First-principles data

Within r2SCAN+rVV10, (H<sub>3</sub>O)<sub>4</sub>HfRuF<sub>12</sub> [P-1, no. 2] is found to have a rigidity modulus of 10 GPa and an E of 24 GPa.